Calculated properties

With GGA-PBEsol, we obtain for the (0001) surface of platinum boride Pt₄B (R3̄m) (5.3-Å-thick slab) (remark: doubtful) a near-Fermi-level density of states (DOS, window half-width ≈ 0.2 eV) of 0.846 states/eV per atom.

With HSE, we obtain for intermetallic Mo₄AlPt₃ (Amm2) a near-Fermi-level density of states (DOS, window half-width ≈ 0.2 eV) of 0.428 states/eV per atom.

Calculations on the (100) surface of FeCo2Pt (I-4m2) (5.4 Å film) with HSE yield a near-Fermi-level density of states (DOS, window half-width ≈ 0.2 eV) of 0.321 states/eV per atom, a spin polarisation of the electronic states near the Fermi level of -22.80 % and a max. atomic spin moment ms of 3.498 μ_B.

With r²SCAN, we obtain for intermetallic Ta₂Mn₃Al (P4/mmm) (ε_biax = -3.6% in the (110) plane, all other strains zero) a near-Fermi-level density of states (DOS, window half-width ≈ 0.2 eV) of 0.594 states/eV per atom, a spin polarisation of the electronic states near the Fermi level of -24.32 % and a max. atomic spin moment ms of 2.193 μ_B.